{"formula": "Al3Mo4Ti", "sg": "Im-3m", "xc": "DFT-r2SCAN", "magnetic moment per atom [μB/atom]": 0.00}